Simulation summary

With r²SCAN with HSE06 band edges, we obtain for v_Li in tetragonal Li8N2Te (No. 109) (16c site (0.19, 0.25, 0.55), most favorable growth conditions for this defect) (remark: further charges may be stable) an energy of formation for net charge 0 with the electron chemical potential at the VBM of 1.15 eV and an energy of formation for net charge -1 with the electron chemical potential at the VBM of 1.80 eV.
Calculations on C on Bi's site in Ca6Bi2AsP (P21/c) (in the growth that favours it most) with r²SCAN+rVV10 with HSE06 band edges yield an energy of formation for net charge +3 with the electron chemical potential at the VBM of 3.56 eV, an energy of formation for net charge +2 with the electron chemical potential at the VBM of 3.58 eV, an energy of formation for net charge 0 with the electron chemical potential at the VBM of 4.28 eV and an energy of formation for net charge -1 with the electron chemical potential at the VBM of 5.06 eV.